GaAg2Cl6 [C2/c, No. 15] by r2SCAN+rVV10 => average net Bader charge per Ag atom 0.76 e, average net Bader charge per Ga atom 1.65 e, average net Bader charge per Cl atom -0.53 e
AlVTi2C [P4/mmm, No. 123] by DFT (r2SCAN) => formation energy per atom -0.6 eV per atom
C12H10Br3N3O2 [P-1] by r2SCAN+rVV10 => ΔE(VB1–VB2) 0.16 eV
GeTe2O8 [C2/m], temperature: 300 by Boltzmann equation in r2SCAN+rVV10 => direction-averaged lattice contribution to the thermal conductivity at 300 K from Boltzmann transport theory at the r2SCAN level 12.99 W/(m K), lowest directional κL at 300 K (r2SCAN+vdW) 2.36 W/(m K), lattice thermal conductivity anisotropy ratio κ_max/κ_min at 300 K (BTE, r2SCAN) 9.33, average frequency-normalised phonon broadening at 300 K from r2SCAN including dispersion interactions 1.7 %, fractional contribution of intermode tunnelling to κph at T = 300 K from the phonon Boltzmann equation in r2SCAN 2.00 %
C10H12CdN4O4 [P-1, No. 2], valence-band holes by HSE06 + spin-orbit coupling (remark: The holes are so heavy that they may hop rather than move in bands, which the calculation assumes) => thermoelectric power at 600 K and a carrier density of 1e+18 cm⁻³ 752 uV/K, thermoelectric power at 600 K and a carrier density of 1e+19 cm⁻³ 554 uV/K, thermoelectric power at 600 K and a carrier density of 1e+20 cm⁻³ 354 uV/K, thermoelectric power at 600 K and a carrier density of 1e+21 cm⁻³ 143 uV/K
a-Al2O3–largely disordered AlPd interface, with 7 O/nm² at the interface by DFT (r2SCAN) (remark: a learned potential made the glass; this method failed its lab check) => eWF 4.560 eV
Ti2TaC2 [C2/c] by DFT (r2SCAN) => volume per atom 12 Å³ per atom
Sc2NiGeO6 [R3, No. 146] by r2SCAN+U => average net Bader charge per Ni atom 1.33 e, average net Bader charge per Sc atom 2.12 e, average net Bader charge per Ge atom 2.51 e, average net Bader charge per O atom -1.34 e
Gd2Ti2O5S2 [I4/mmm], 155Gd Mössbauer spectrum by DFT (r2SCAN) => Gd isomer shift relative to the SmPd3 source 0.58 mm/s, Gd quadrupole coupling constant 2.45 mm/s, electric field gradient (EFG) Vzz at gadolinium nuclei 5.57 ×10²¹ V/m², EFG asymmetry parameter η at the Gd site 0.00
ZrTh3C4(01-15) surface [R-3m, No. 166] by DFT (r2SCAN) => vacuum work function 2.5 eV
Co2Fe7 [P-3m1, No. 164] by DFT (r2SCAN) => DOS(EF) 0.33 per eV per atom
amorphous Si29As38Se33 by r2SCAN with HSE06's shift (remark: a learned potential made the glass) => real part of the refractive index at 1550 nm 2.762
BiLaBa2O6 [C2/m, No. 12], valence-band holes by HSE06 + spin-orbit coupling => peak τ-scaled power factor σS²/τ at 300 K 28 ×10¹⁰ W/(m K² s), peak τ-scaled power factor σS²/τ at 600 K 46 ×10¹⁰ W/(m K² s), peak τ-scaled power factor σS²/τ at 900 K 54 ×10¹⁰ W/(m K² s)
vanadyl molybdate (VMoO5) [P4/n, No. 85], Mo 3d5/2 XPS peak by r2SCAN+U => binding energy relative to the valence band maximum 231.34 eV
Al3Pu [R-3m, No. 166] by DFT (r2SCAN) => ħω_p 1.19 eV, root mean square (RMS) electron velocity on the Fermi surface 1.20 ×10⁵ m/s, product of resistivity and mean free path 48.2 ×10⁻¹⁶ Ω m², minimum plasma frequency 1.13 eV, Drude plasma energy (maximum over directions) 1.31 eV, figure of merit ρλ along the optimal transport axis 44.9 ×10⁻¹⁶ Ω m²
GaSbS3 [P21/c] by r2SCAN+rVV10 => electric field gradient (EFG) Vzz at gallium nuclei -6.71 ×10²¹ V/m², EFG asymmetry parameter η at the Ga site 0.28, Ga quadrupolar coupling constant CQ (absolute value) 27.7 MHz, highest NQR transition frequency for Ga 14.0 MHz, electric field gradient (EFG) Vzz at antimony nuclei -24.5 ×10²¹ V/m², EFG asymmetry parameter η at the Sb site 0.47